First-principles data

C₁₂H₁₂Br₂Cl₂CuN₂ in P1̄, (001) plane strained biaxially by +1.5% by rVV10 → total magnetic moment per atom 0.03 μB per atom
MgZn5Ga6 in P2/m by DFT-r2SCAN → free-carrier plasma energy without interband screening 10.07 eV, minimum unscreened plasma energy over polarizations 9.49 eV, first (lowest) plasmon energy 13.44 eV, negative of the ratio of the real to the imaginary part of the permittivity at 633 nm 1.5, α_s (opaque sample) 11 %, visible transmittance T_vis at a film thickness of 10 nm 9 %
takedaite (Ca₃(BO₃)₂) by DFT-r2SCAN (remark: without LO-TO splitting) → ω_max(Γ) 1275 cm^-1
HfSn₂PtS₈ in P2/m by SCAN+rVV10 → direction-averaged hole mass m_h (harmonic mean) 1.101 mₑ
Hf₃ZrN₂ in C2/m by DFT-r2SCAN → number of interstitial electrons per formula unit 0.33
InIrO₄ in P2₁/c by DFT-r2SCAN → In root mean square displacement (1D RMSD) at 298 K 0.068 Å, Ir root mean square displacement (1D RMSD) at 298 K 0.049 Å, O root mean square displacement (1D RMSD) at 298 K 0.074 Å
(010) M'-type YbTaO₄ surface, 2 O termination above Yb by DFT-r2SCAN → local magnetic moment of the topmost Yb atoms 0.92 μB
FePt₅ in Amm2 by r2SCAN + spin-orbit coupling → magnetocrystalline anisotropy constant 3.91 MJ/m³, magnetocrystalline anisotropy energy 2.2 meV per magnetic atom, magnetic anisotropy field H_K 15 T, magnetic hardness parameter κ 3.27, theoretical maximum energy product 91 kJ/m³, spin magnetization μ₀M 0.68 T
Au₃NbTe₄ in Imm2 by vdW-DF2 (remark: doubtful: it includes the strain energy of another functional's geometry) → ΔE vs. P4̄3m order 91.19 meV per atom
RbAcTe₄ in P4/nbm by r2SCAN+rVV10 → average Bader charge of Rb 0.79 e, average Bader charge of Ac 1.87 e, average Bader charge of Te -0.67 e
TiO₂(110) [P4₂/mnm]/cubic BaSnO₃(110), fit 2 by r2SCAN+rVV10 with HSE06 band edges → valence band offset ΔE_v (positive if lower in the substrate) 0.923 eV, conduction band offset ΔE_c (positive if lower in the substrate) 1.71 eV
K2ZnPt2O6 in C2/m by DFT-r2SCAN → effective mass of electrons 1.90 mₑ
ordered Mg₀.₅Cd₀.₅Te₀.₅Se₀.₅ in R3m, magnesium-site vacancy by r2SCAN+rVV10 with HSE06 band edges (remark: further charges may be stable) → number of unpaired electrons (q = -1) 1, number of unpaired electrons (q = -2) 0.00
ScSnH in P6̄m2 by DFT-r2SCAN → number of electrons in occupied 1s states per H atom 1.2, barycentre of the filled part of the H 1s band referenced to the Fermi energy -5.22 eV
C in Fd3̄m, magnesium-vacancy complex by DFT-HSE06 → pair binding energy for Fermi level at the valence band maximum (energy released on pairing) 6.90 eV, pair binding energy for Fermi level in the middle of the gap (energy released on pairing) 8.24 eV, pair binding energy for neutral pair from neutral constituents (energy released on pairing) 8.89 eV
SrCu₂Zn in R3̄m by DFT-r2SCAN → volume-normalized absorption cross section of a small nanosphere in water (400–700 nm) 35 μm²/μm³, volume-normalized absorption cross section of a small nanosphere in water (700–1350 nm) 4.6 μm²/μm³